Calculated properties

| formula | space group | system | functional | result |
|---|---|---|---|---|
| Cd4ZnS5 | I-4 | - | r²SCAN+rVV10, harmonic | upper-to-lower edge frequency ratio of the lowest phonon band gap (r2SCAN, 1 if no gap) 1.46; ZPVE (r²SCAN) 34.1 meV per atom; r²SCAN-calculated S_vib at 298 K 349 J/(mol K) |
| L12 TaCo3 | Pm-3m | +0.75% biaxial strain in the (001) plane | PBEsol+DMFT | Sommerfeld coefficient 11.724 mJ/(mol K²) |
| Ga2AlBSb4 | P-42m | - | PET-OMAD-S (machine-learned potential) | min. optical phonon freq. at Γ (imag. as negative) 57.13 1/cm; orientation-averaged linear thermal expansion coefficient αL(300 K) 4.924 ×10⁻⁶ K⁻¹; average Grüneisen parameter at room temperature 0.583; heat capacity Cp at room temperature 181.84 J/(mol K); entropy at 298.15 K 271.52 J/(mol K) |
| V2CrRh9 | P4/mmm | - | r²SCAN | energy above the convex hull 14 meV per atom; atomisation energy per atom 5.47 eV/atom; electronic density of states at the Fermi level N(EF) 0.80 per eV per atom; Sommerfeld parameter γ from the bare DOS at EF 22.4 mJ/(mol K²); ρ_calc 11.09 g/cm³ |
| Sr2Rh2Ni | Immm | - | PBEsol+DMFT | Sommerfeld coefficient 14.790 mJ/(mol K²) |
| NbRuPt2 | P4/mmm | - | r²SCAN | energy above the convex hull 18 meV per atom; atomisation energy per atom 6.60 eV/atom; electronic density of states at the Fermi level N(EF) 0.67 per eV per atom; Sommerfeld parameter γ from the bare DOS at EF 6.28 mJ/(mol K²); ρ_calc 16.02 g/cm³; formation enthalpy with spin-orbit coupling -0.577 eV/atom |
| K3(B12H12)Br | R-3m | - | r²SCAN | entropy of lattice vibrations at 50 K 62 J/(mol K); entropy of lattice vibrations at 100 K 143 J/(mol K); entropy of lattice vibrations at 200 K 252 J/(mol K); entropy of lattice vibrations at 298 K 350 J/(mol K); entropy of lattice vibrations at 600 K 624 J/(mol K); entropy of lattice vibrations at 1000 K 899 J/(mol K) |
| SrMg2Zn | P4/nmm | - | r²SCAN | energy above the convex hull 53 meV per atom; atomisation energy per atom 1.77 eV/atom; electronic density of states at the Fermi level N(EF) 0.57 per eV per atom; Sommerfeld parameter γ from the bare DOS at EF 5.36 mJ/(mol K²); ρ_calc 3.10 g/cm³ |
| TiWMoCo | Imm2 | - | PBEsol+DMFT | Sommerfeld coefficient 15.332 mJ/(mol K²) |
| MgAu2ZnGa | P3m1 | - | r²SCAN | energy above the convex hull 7 meV per atom; atomisation energy per atom 2.94 eV/atom; electronic density of states at the Fermi level N(EF) 0.22 per eV per atom; Sommerfeld parameter γ from the bare DOS at EF 2.60 mJ/(mol K²); ρ_calc 10.1 g/cm³; formation enthalpy with spin-orbit coupling -0.384 eV/atom |
| Na2ZnSn2S6 | Fdd2 | - | r²SCAN+rVV10 | entropy of lattice vibrations at 50 K 53 J/(mol K); entropy of lattice vibrations at 100 K 135 J/(mol K); entropy of lattice vibrations at 200 K 271 J/(mol K); entropy of lattice vibrations at 298 K 367 J/(mol K); entropy of lattice vibrations at 600 K 550 J/(mol K); entropy of lattice vibrations at 1000 K 688 J/(mol K) |
| CaPtGaSn | Amm2 | - | r²SCAN | energy above the convex hull 15 meV per atom; atomisation energy per atom 4.28 eV/atom; electronic density of states at the Fermi level N(EF) 0.29 per eV per atom; Sommerfeld parameter γ from the bare DOS at EF 2.72 mJ/(mol K²); ρ_calc 8.44 g/cm³; formation enthalpy with spin-orbit coupling -0.802 eV/atom |
| Ca2Y3Sn4 | P21/c | - | r²SCAN | energy above the convex hull 0.0 meV per atom; atomisation energy per atom 4.13 eV/atom; electronic density of states at the Fermi level N(EF) 0.29 per eV per atom; Sommerfeld parameter γ from the bare DOS at EF 6.21 mJ/(mol K²); ρ_calc 5.15 g/cm³; formation enthalpy with spin-orbit coupling -0.847 eV/atom |
| FePdP | P4/nmm | - | PBEsol+DMFT | Sommerfeld coefficient 12.426 mJ/(mol K²) |
| Nb2Cd3Ir3 | R-3m | superlattice with 1/1 periodicity | PBEsol+DMFT | Sommerfeld coefficient 15.824 mJ/(mol K²) |
| Ni4Al | - | slab cut parallel to the (001) plane, thickness of about 7 Å, with substitution of the outermost Al by In | PBEsol+DMFT | Sommerfeld coefficient 37.455 mJ/(mol K²) |